Within CHGNet 0.3.0 (machine-learned potential), B20 NiSi [#198] is found to have a cell volume (Z = 4) of 91.87 Å³ and a volume per atom of 11.48 Å³.